Task: estimate the HSEsol result for Ni1 Pt2 (space group I4/mmm).
Answer: cell volume V (Z = 2) 82.02 Å³

Q: What does r2SCAN give for Co1 N2 W1 (space group Cmcm)?
A: The conventional cell volume is 156.6 Å³, the number of formula units Z is 4 and the volume per atom is 9.790 Å³.

Task: estimate the PBEsol result for Fe1 Rh3 (space group P6_3/mmc).
Answer: volume of the unit cell (Z = 2) 104.6 Å³ and volume per atom 13.07 Å³

Q: What does PET-OMat-S (machine-learned potential) give for Ti1 W4 (space group R-3m)?
A: The volume of the conventional unit cell (hexagonal axes) is 241.1 Å³, the number of atoms in the cell is 15 and the volume per atom is 16.08 Å³.